crystal & symmetry & theory & bulk elastic modulus [GPa] \\
\hline
C3Lu2N6 & R-3c & DFT-r2SCAN & 85 \\